hexagonal Tl3(CO3)Cl (space group P63/mmc) was studied in r2SCAN+rVV10, where its crystal density equals 7.01 g/cm3, its energy relative to competing phases equals 41 meV/atom and its cohesion energy equals 4.27 eV/atom.
Within GGA-PBEsol, cubic Na4I3Br (space group Pm-3m) is found to have a heat of formation of -1.47 eV/atom.
MgB2 (space group P6/mmm) (on the lattice of LuB2) was studied in PET-OMAD-S (machine-learned potential), where its minimum optical phonon frequency ω_min at the Γ point (imaginary modes negative) equals 243.5 1/cm.
Within rev-vdW-DF2, trigonal KNa2H3 (space group P-3m1) is found to have a crystal density of 1.48 g/cm3 and an energy relative to competing phases of 29 meV/atom.
LiMg(HF2)3 (space group R-3m) was studied in GGA-PBE, where its heat of formation equals -2.35 eV/atom.
BaGa2Ge2 (space group I4/mmm) was studied in GGA-PBE, where its cell volume per atom equals 24.1 Å^3/atom.
Within PET-OMAD, quasi-harmonic to first order (on a structure that the potential relaxed and DFT didn't), tetragonal ZrNbSi (space group I4/mmm) is found to have an average linear thermal expansion coefficient at 300 K (machine-learning potential) of 7.7 ppm/°C, an average linear CTE (300–1000 K, MLIP) of 8.3 ppm/°C, a thermodynamic Grüneisen parameter at 300 K computed with a machine-learned interatomic potential of 1.51, a MLIP-predicted coefficient of thermal expansion αa at 300 K of 8.9 ppm/°C, a linear thermal expansion coefficient along the b axis at 300 K from a machine-learned potential of 8.9 ppm/°C and a MLIP-predicted c-axis CTE at 300 K of 5.3 ppm/°C.
cubic Pb2BrCl3 (space group Pn-3m) was studied in DD-r2SCANH with spin-orbit coupling, where its theoretical Eg equals 3.97 eV.